At the r2SCAN with HSE06 band edges level, V_Sr in SrY2O4 [#63] (in the growth limit that most favours this defect) (remark: further charges may be stable) shows a formation energy E_f of the defect with charge +2 for a Fermi level at the top of the valence band of 2.90 eV, a formation energy E_f of the defect with charge +1 for a Fermi level at the top of the valence band of 2.81 eV, a formation energy E_f of the defect with charge 0 for a Fermi level at the top of the valence band of 3.81 eV, a formation energy E_f of the defect with charge -1 for a Fermi level at the top of the valence band of 4.70 eV and a formation energy E_f of the defect with charge -2 for a Fermi level at the top of the valence band of 6.21 eV.

At the r2SCAN+rVV10 with HSE06 band edges level, V_Al in BaAl2Te4 [#125] (Wyckoff position 2d (0.75, 0.25, 0.5), growth conditions most favorable for the defect) shows a formation energy E_f of the defect with charge +1 for a Fermi level at the top of the valence band of 1.28 eV, a formation energy E_f of the defect with charge 0 for a Fermi level at the top of the valence band of 2.08 eV, a formation energy E_f of the defect with charge -1 for a Fermi level at the top of the valence band of 3.19 eV, a formation energy E_f of the defect with charge -2 for a Fermi level at the top of the valence band of 4.40 eV and a formation energy E_f of the defect with charge -3 for a Fermi level at the top of the valence band of 6.32 eV.